| formula | symmetry | method | remark | result |
|---|---|---|---|---|
| Rh₄Ni₂In₂BC | #139 | HSE06 hybrid DFT | - | unit cell volume 257.6 Å³; number of formula units Z 2 |
| SnPbGeSi₃N₈ | #6 | GGA-PBE | - | cell volume 180.7 Å³; number of formula units Z 1 |
| PuI₃ (plutonium(III) iodide) | #63 | r2SCAN+D3(BJ) | - | cell volume (16 atoms) 600.1 Å³ |
| Rh2Cu3 | I4/mmm | PET-OMat-S (machine-learned potential) | - | unit cell volume (Z = 2) 128.6 Å³ |
| In2GaP2Sb | P3m1 | PET-OMat-S (machine-learned potential) | - | unit-cell volume 166.2 Å³; number of formula units Z 1 |
| Zr₂C (dizirconium carbide) | #164 | r2SCAN meta-GGA | - | cell volume (Z = 1) 52.23 Å³; volume per atom 17.41 Å³ |
| RbCrTe₂ | #15 | PET-OMat-S (machine-learned potential) | - | cell volume (16 atoms) 611.1 Å³ |
| dolomite CaMg(CO3)2 | R-3 | r2SCAN meta-GGA | - | unit cell volume (hexagonal axes, 30 atoms) 319.2 Å³ |
| BeZn₃Se₄ | #160 | HSE06 hybrid DFT | - | unit-cell volume (hexagonal axes) 519.1 Å³; number of formula units Z 3 |
| MgCoAl₅ | #123 | r2SCAN meta-GGA | - | unit cell volume 111.4 Å³; number of atoms in the cell 7 |
| Mg₃CuIn | #12 | r2SCAN meta-GGA | - | unit-cell volume (Z = 4) 405.2 Å³; volume per atom 20.26 Å³ |
| BaAu₂SiSe₄ | #23 | DFT-LDA | doubtful: it relaxed to a cell whose proportions differ from the given one's by over 8% | volume of the conventional unit cell 405.3 Å³; number of formula units Z 2 |
| LiCuGeS₃ | #11 | r2SCAN+rVV10 | - | unit-cell volume 234.2 Å³; number of atoms in the cell 12; volume per atom 19.52 Å³ |
| SrMgO₂ | #152 | rigid-ion Morse (force field) | - | volume of the unit cell 189.1 Å³; number of formula units Z 3 |
| Cd5S3Te2 | R3m | GGA-PBE | - | unit cell volume (hexagonal axes) 896.2 Å³; number of formula units Z 3 |
| Li₃ScF₆ | #5 | r2SCAN meta-GGA | - | volume of the unit cell 222.6 Å³; number of formula units Z 2; volume per atom 11.13 Å³ |
| SrSnP | P4/nmm | PET-OMAD-S (machine-learned potential) | - | volume of the unit cell (Z = 2) 166.3 Å³ |
| Hg₃Sb₂ | #224 | GGA-PBE | - | unit-cell volume 323.0 Å³; number of formula units Z 2; volume per atom 32.30 Å³ |
| KInSe₂ | #15 | PBE0 | - | unit cell volume (64 atoms) 2083 Å³ |
| Zr₃Rh₂Ga₄ | #174 | r2SCAN meta-GGA | - | unit-cell volume (Z = 1) 154.6 Å³; volume per atom 17.18 Å³ |
| Na₆TeO₆ (sodium orthotellurate) | #148 | r2SCAN meta-GGA | - | conventional cell volume (hexagonal axes, 39 atoms) 504.7 Å³ |
| famatinite Cu₃SbS₄ | #121 | PET-MAD-S 1.6 (machine-learned potential) | - | unit cell volume (16 atoms) 309.7 Å³ |
| gamma′-tetrairon mononitride | #221 | revTPSS | - | unit-cell volume 52.75 Å³; number of atoms in the cell 5 |
| V₄AuAlC₂ | #187 | GGA-PBEsol | - | unit cell volume 95.26 Å³; number of formula units Z 1; volume per atom 11.91 Å³ |
| La₂Ru₂GeSi | #99 | GGA-PBEsol | - | unit cell volume (6 atoms) 126.5 Å³; volume per atom 21.09 Å³ |
| 2H-copper scandium oxide | - | DFT-LDA | - | unit cell volume (8 atoms) 97.14 Å³ |
| LiInGeS₄ | #82 | r2SCAN+rVV10 | - | cell volume 327.3 Å³; number of formula units Z 2 |
| D03 TaW₃ | - | GGA-PBE | - | unit cell volume (Z = 4) 262.8 Å³ |
| ScNi₂Pd₄ | #51 | r2SCAN meta-GGA | - | unit cell volume (28 atoms) 395.9 Å³; volume per atom 14.14 Å³ |
| Ni₆GaSn | #123 | r2SCAN meta-GGA | - | unit cell volume 94.64 Å³; number of formula units Z 1; volume per atom 11.83 Å³ |
| LiCl₂ | #2 | r2SCAN meta-GGA | doubtful: it relaxed to a cell whose proportions differ from the given one's by over 8% | cell volume (Z = 2) 142.5 Å³ |
| Li₅Cr₂Fe₅O₁₂ | #5 | PBE+U | - | conventional cell volume (48 atoms) 458.9 Å³ |